Calculated properties

Crystal	Space group	Theory	Result
rhombohedral Sn₃CrSe₆	R3	r2SCAN+rVV10	cell volume V (hexagonal axes) 764.7 Å³; number of atoms in the cell 30
In4Ga4SSe7	Pm	r2SCAN+D3(BJ)	cell volume V 425.6 Å³; number of formula units Z 1
LiPd2Si	Fm-3m	DFT (PBEsol)	cell volume V 202.7 Å³; number of formula units Z 4
monoclinic PdLi₂F₅	C2/c	DFT (r2SCAN)	cell volume V (Z = 4) 350.4 Å³; volume per atom 10.95 Å³
cubic Zn₂Pd₆B	Fm3̄m	r2SCAN+D3(BJ)-ATM	cell volume V 501.1 Å³; number of atoms in the cell 36
TaNbMo10	C2/m	HSE12s	cell volume V (24 atoms) 376.6 Å³; volume per atom 15.69 Å³
cubic FeP₃	Im3̄	DFT (r2SCAN)	cell volume V (Z = 8) 471.4 Å³
orthorhombic GaCu₂Ag₃Fe₂	Pmmm	PET-OMat-S (machine-learned potential)	cell volume V 116.8 Å³; number of formula units Z 1; volume per atom 14.60 Å³
Rb2NaIn3Te6	Ibam	r2SCAN+rVV10	cell volume V 1639 Å³; number of atoms in the cell 48; volume per atom 34.14 Å³
rhombohedral PdGeI₆	R3̄	rev-vdW-DF2	cell volume V (hexagonal axes, Z = 3) 908.9 Å³
monoclinic NbTaSc₂O₈	P2	DFT (PBEsol)	cell volume V 138.3 Å³; number of formula units Z 1
monoclinic TiNbO₄	Cm	PET-MAD-S 1.6 (machine-learned potential)	cell volume V 302.1 Å³; number of formula units Z 4
tetragonal SnCs₂Cl₄I₂	I4/mmm	DFT (LDA)	cell volume V 580.4 Å³; number of formula units Z 2
monoclinic Ti₂Se	C2/m	DFT (r2SCAN)	cell volume V 435.7 Å³; number of formula units Z 8
tetragonal TaWGeSi₃	P4mm	DFT (PBEsol)	cell volume V 85.55 Å³; number of atoms in the cell 6; volume per atom 14.26 Å³
HfGeO4	I41/amd	r2SCAN+rVV10	cell volume V 276.7 Å³; number of formula units Z 4
tetragonal AuMnSrP	P4/nmm	DFT (r2SCAN)	cell volume V 173.4 Å³; number of formula units Z 2
InN	P-6m2	PET-OMAD-S (machine-learned potential)	cell volume V (2 atoms) 26.13 Å³
(PI3)(P3I5)(NH3)2	P1	r2SCAN+D4	cell volume V (Z = 1) 550.8 Å³
rhombohedral Sb₂SeTe₂	R3m	PBE+D3(BJ)	cell volume V (hexagonal axes, Z = 3) 440.5 Å³
triclinic C₉H₁₄N₄NiS₄	P1̄	r2SCAN+rVV10	cell volume V 667.5 Å³; number of atoms in the cell 64
hexagonal Ru₃W	P6̄m2	DFT (r2SCAN)	cell volume V 56.52 Å³; number of atoms in the cell 4
RbB2F7	C2	DFT (r2SCAN)	cell volume V (20 atoms) 318.0 Å³
monoclinic PuRb₃Cl₇	Cm	r2SCAN+rVV10	cell volume V 725.6 Å³; number of formula units Z 2; volume per atom 32.98 Å³
InGa2Al2As5	Cm	DFT (r2SCAN)	cell volume V 476.7 Å³; number of formula units Z 2
In5AlN4P2	R3	rMS-RPBEl	cell volume V (hexagonal axes, 36 atoms) 648.0 Å³
rhombohedral Mn₃NiLa₄O₁₂	R3̄	r2SCAN+U	cell volume V (hexagonal axes) 712.2 Å³; number of atoms in the cell 60; volume per atom 11.87 Å³
monoclinic Sr₂ZnO₆Se	P2₁/c	DFT (r2SCAN)	cell volume V 630.4 Å³; number of atoms in the cell 40; volume per atom 15.76 Å³
monoclinic Al₄Ag₃LiO₈	C2	MACE-MPA-0 (machine-learned potential)	cell volume V 416.6 Å³; number of formula units Z 2
monoclinic Nb₃SbS₆	Cm	DFT (r2SCAN)	cell volume V 407.6 Å³; number of formula units Z 2
tetragonal PZT 50/50 (Pb₂ZrTiO₆)	P4/mmm	DFT (PBE)	cell volume V (10 atoms) 135.9 Å³
monoclinic Zn₂CdMgTe₂S₂	P2	DFT (PBEsol)	cell volume V 205.3 Å³; number of atoms in the cell 8